First-principles data

| compound | symmetry | case | theory | remark | result |
|---|---|---|---|---|---|
| GeSi₄C₅ | R3m, No. 160 | - | DFT (r2SCAN) | - | harmonic mean of the directional hole effective masses 0.498 m0 |
| GaZnAu₂Mg | P3m1, No. 156 | - | DFT (r2SCAN) | - | DOS at the Fermi level (SOC included) 0.22 per eV per atom |
| CaBiO₅P | P1̄, No. 2 | (001) surface, O termination above Bi | DFT (r2SCAN) | - | directionally averaged tensile surface stress -0.6 N/m |
| Mg4MnTe4S | I-4 | - | r2SCAN+rVV10 and HSE06 | - | strongest IR peak position 317 cm-1; maximum IR mode intensity 869 km/mol; total IR intensity 2793 km/mol; highest infrared-active longitudinal optical mode frequency 346 cm-1 |
| Al₄CoY₂Ge₂ | I4/mmm, No. 139 | - | DFT (r2SCAN) | - | DOS at E_F 0.20 per eV per atom |
| Al₉Mo₂Nb | Fmmm, No. 69 | - | DFT (r2SCAN) | - | lowest zone-center optical phonon frequency (negative if imaginary) -66.60 cm-1 |
| strontium zinc oxide (SrZnO₂) | P3₁21, No. 152 | n-type carriers | r2SCAN+SOC | - | Seebeck coefficient at 900 K and a carrier concentration of 1e+18 cm⁻³ -513 μV K⁻¹; Seebeck coefficient at 900 K and a carrier concentration of 1e+19 cm⁻³ -317 μV K⁻¹; Seebeck coefficient at 900 K and a carrier concentration of 1e+20 cm⁻³ -140 μV K⁻¹ |
| Sn₂Ge₃C | Imm2, No. 44 | - | hybrid DFT (HSE06) | - | formation enthalpy 0.47 eV per atom |
| Ga₂SrSi₂O₈ | P2₁/c, No. 14 | - | DFT (r2SCAN) | - | vibrational Helmholtz free energy at 50 K 84 meV atom⁻¹; vibrational Helmholtz free energy at 100 K 82 meV atom⁻¹; vibrational Helmholtz free energy at 200 K 73 meV atom⁻¹; vibrational Helmholtz free energy at 298 K 58 meV atom⁻¹; vibrational Helmholtz free energy at 600 K -21 meV atom⁻¹; vibrational Helmholtz free energy at 1000 K -179 meV atom⁻¹ |
| SnTiSr₂O₆ | Fm3̄m, No. 225 | - | DFT (r2SCAN) | - | highest O NQR frequency 1.01 MHz |
| InSe3 | P1 | - | r2SCAN+rVV10 | - | area-normalized exfoliation energy 17.9 meV Å⁻²; exfoliation energy per atom 80 meV atom⁻¹; electrostatic potential step across the monolayer 0.41 eV; overall nucleus-to-nucleus thickness of the 2D sheet 3.82 Å; interlayer spacing in the crystal 6.44 Å |
| CdCaSrO₂Cl₂ | Cm, No. 8 | - | DFT (r2SCAN) | - | electron effective mass perpendicular to the bc plane 0.46 m0; m_e*[010] 0.48 m0; conduction-band effective mass along c 0.49 m0 |
| AlRh₂Fe | P4/mmm, No. 123 | - | DFT-PBEsol | without LO-TO splitting | highest Γ-point phonon frequency 351 cm-1 |
| ZnRuCoMn | F4̄3m, No. 216 | - | r2SCAN+SOC | - | Co orbital moment for magnetization along [1 1̄ 1] 0.060 μB; Co orbital moment for magnetization along [110] 0.076 μB |
| HgLiCsTe₂ | I4̄m2, No. 119 | - | MS0 | - | mean atomic volume 34.1 Å3/atom |
| MgCO3·5H2O | P-1 | - | r2SCAN+rVV10 | - | net spin moment 0.00 μB/atom |